Simulation summary

With r2SCAN, we obtain for Ir on Ga's site in amorphous InGaZnO4 (mean over sites, Fermi level at the valence band's top, against fcc Ir and α-Ga) (remark: the same calculation in HSE06 failed its lab check; a learned potential made the glass) a ΔE_f (charge state +2) of 2.61 eV, a ΔE_f (charge state +1) of 3.19 eV, a ΔE_f (charge state 0) of 4.55 eV, a ΔE_f (charge state -1) of 7.06 eV and a ΔE_f (charge state -2) of 9.35 eV.
With r2SCAN, we obtain for Mn2NiWO6 [R3] a highest spin moment of any atom of 4.480 μB.
Calculations on SC16 GaAs with r2SCAN yield a mass-specific heat capacity at 300 K of 0.326 J/g·K.
With r2SCAN, we obtain for Ba2Pt4AgSb3 [P-4m2] an average net Bader charge per Ba atom of 1.33 e, an average net Bader charge per Pt atom of -0.92 e, an average net Bader charge per Ag atom of 0.03 e and an average net Bader charge per Sb atom of 0.32 e.
Calculations on a neutral S vacancy (next to 1 Bi and 2 Sb) in a sheet of Bi2Sb2S3Te3 (20-atom cell, from the pure elements) with r2SCAN yield a defect formation enthalpy ΔH_f of 1.31 eV.
With r2SCAN, we obtain for TiPd6Zn5 [P2/m] an ε″ (interband, 0.5 eV) of 68, an ε″ (interband, 0.75 eV) of 43, an ε″ (interband, 1 eV) of 35, an ε″ (interband, 1.25 eV) of 32, an ε″ (interband, 1.5 eV) of 30 and an ε″ (interband, 2 eV) of 25.
Calculations on ZrTaCu [P4/nmm] with r2SCAN yield a R(450 nm) of 54 %, a R(550 nm) of 54 %, a R(633 nm) of 53 % and a R(650 nm) of 52 %.
With r²SCAN+rVV10, we obtain for SrSn3Te4 [Cmmm] an E above hull of 42 meV/atom, an E_coh per atom of 3.48 eV atom⁻¹, a crystallographic density D_x of 5.94 g/cm³ and a ΔH_f (incl. SOC) of -0.667 eV atom⁻¹.
With r2SCAN, we obtain for Ba2CaBi2CuF14 [C2/c] an E above hull of 56 meV/atom, an E_coh per atom of 4.54 eV atom⁻¹, a crystallographic density D_x of 5.62 g/cm³ and a ΔH_f (incl. SOC) of -3.133 eV atom⁻¹.
With r²SCAN+rVV10, we obtain for Fm-3m BaF2(110) on F-43m InP(100), fit 4 a work of separation of 0.408 J/m2, a shortest nearest-neighbour distance across the interface of 2.26 Å and an interface dipole Δ of -1.76 eV.
With r2SCAN, we obtain for MgAl2GeN4 [I-42m] a powder SHG coefficient of 1.42 pm/V, a largest nonlinear optical coefficient d with fundamental and second harmonic polarised in the same direction of 1.94 pm/V and a Miller coefficient of 0.033 pm/V.
Calculations on rhombohedral Ba3Nb2O8(0001) deposited on orthorhombic AlInN2(100) [wurtzite (11-20)] with r²SCAN+rVV10 yield a work of separation of 0.92 J/m2, a shortest nearest-neighbour distance across the interface of 1.85 Å and an interface dipole Δ of -3.51 eV.